According to r2SCAN with HSE06 band edges, a silicon-on-magnesium antisite in ringwoodite (Mg₂SiO₄) has a free-to-bound emission linewidth at room temperature (hole capture in charge state 0) of 0.92 eV.
At the r2SCAN with HSE06 band edges level, C on N's site in beta-TaON (space group P21/c) shows an emission FWHM at room temperature for electron capture in charge state 0 of 0.48 eV.
According to r2SCAN with HSE06 band edges, a tungsten dopant on a niobium site in Nb₂ZnBa₃O₉ (space group P3̄m1) (remark: further charges may be stable) has a free-to-bound emission linewidth at room temperature (hole capture in charge state 0) of 0.64 eV.
According to r2SCAN with HSE06 band edges, a manganese dopant on a magnesium site in olivine-type Mg₂GeSe₄ (site 4a at 0 0 0) has an emission FWHM at room temperature for electron capture in charge state +1 of 0.35 eV.